* orthorhombic Rh2O3 in Pbcn, no. 60, substitutional F impurity at the O site, Wyckoff 4c, x = 0, y = 0.55, z = 0.25: r2SCAN with HSE06 band edges transition level above valence band (+1/0) 2.48 eV, transition level below conduction band (+1/0) 0.06 eV
* WSeS in P-3m1, F on S's site: r2SCAN+rVV10 with HSE06 band edges transition level above valence band (+1/0) 0.63 eV, transition level below conduction band (+1/0) 0.76 eV, transition level above valence band (0/-1) 1.38 eV, transition level below conduction band (0/-1) 0.01 eV
* monoclinic Ca2Ti3O8 in C2/m, no. 12, substitutional Nb impurity at the Ti site, 4h position, fractional coordinates 0, 0.27, 0.5: DD-RSH-CAM (remark: further charges may be stable) transition level above valence band (+1/0) 4.57 eV
* Ba3Ca2Si2N6 in C2/c, N vacancy, site 8f at 0.06 0.45 0.37: DD-RSH-CAM (remark: further charges may be stable) transition level above valence band (+3/+2) 0.72 eV, transition level below conduction band (+3/+2) 2.39 eV, transition level above valence band (+2/+1) 1.23 eV, transition level below conduction band (+2/+1) 1.88 eV, transition level above valence band (+1/0) 2.70 eV, transition level below conduction band (+1/0) 0.41 eV
* KTaS5 in P21/c, S vacancy, site 4e at 0.2 0.22 0.81: DD-RSH-CAM transition level above valence band (0/-1) 2.53 eV, transition level below conduction band (0/-1) 0.45 eV
* orthorhombic InVO4, substitutional Ni impurity at the In site: r2SCAN with HSE06 band edges transition level above valence band (+1/0) 1.24 eV, transition level below conduction band (+1/0) 3.47 eV, transition level above valence band (0/-1) 1.81 eV, transition level below conduction band (0/-1) 2.90 eV
* rhombohedral ordered Hg0.5Cd0.5Se0.5S0.5 in R3m, no. 160, substitutional F impurity at the S site: DFT-HSE06 transition level above valence band (+1/0) 0.69 eV, transition level below conduction band (+1/0) 0.00 eV
* ferroelectric orthorhombic HfO2, Hf vacancy defect adjacent to H at an interstitial site: DFT-r2SCAN transition level above valence band (-1/-3) 0.82 eV